* Pb2ZrSnO6 in Pmm2: vdW-DF-cx cell volume V (10 atoms) 143.7 Å³
* Ni3PbBiS2 in R-3m: r2SCAN conventional cell volume (hexagonal axes) 371.1 Å³, number of formula units Z 3
* Cs3Sb2F9 in P-3m1: r2SCAN+rVV10 unit cell volume (14 atoms) 316.4 Å³
* AlB2-type TiB2 in P6/mmm: PBEsol unit-cell volume 25.11 Å³, number of formula units Z 1
* Pb3Sn2SeTe4 in I4mm: HSE06 cell volume V (Z = 2) 657.5 Å³, volume per atom 32.88 Å³
* SrCaMg2O8 in P-1: r2SCAN unit cell volume 138.1 Å³, number of formula units Z 1
* CaSi2 in P63/mmc: r2SCAN+rVV10 cell volume V (Z = 2) 124.3 Å³
* HgZn3STe3 in R3m: HSE06 unit-cell volume (hexagonal axes, 24 atoms) 675.4 Å³
* VIr2Rh in P4/mmm: r2SCAN unit cell volume (Z = 1) 54.75 Å³
* Sn2BeCd3Se6 in P3m1: r2SCAN unit cell volume 351.8 Å³, number of formula units Z 1, volume per atom 29.32 Å³
* Hg3CdS4 in P-43m: PET-OMAD-S (machine-learned potential) conventional cell volume 201.3 Å³, number of formula units Z 1, volume per atom 25.17 Å³
* CaNi3Ga2 in P6/mmm: r2SCAN+rVV10 unit cell volume 87.78 Å³, number of formula units Z 1, volume per atom 14.63 Å³